| formula | symmetry | theory | result | observed |
|---|---|---|---|---|
| KNi2MnO6 | R-3 | r2SCAN+U | density 3.82 g cm⁻³; E<sub>hull</sub> (compound itself excluded from the hull) 0 meV per atom | - |
| CsSrCl<sub>3</sub> (cesium strontium chloride) | Pnma, no. 62 | r2SCAN+rVV10 | density 3.13 g cm⁻³; cohesive energy 4.03 eV atom⁻¹ | - |
| LiGaTe2 | Pna21 | r2SCAN+D4 | density 4.64 g cm⁻³; E<sub>hull</sub> (compound itself excluded from the hull) -20 meV per atom | - |
| SnSe | R3m | DFT (r2SCAN) | density 5.89 g cm⁻³; E<sub>hull</sub> (compound itself excluded from the hull) 42 meV per atom; cohesive energy 3.31 eV atom⁻¹ | SnSe (Pnma): cohesive energy = 619 kJ/mol (heats of formation); SnSe (orthorhombic, Pnma): density = 6.18 g/cm³ |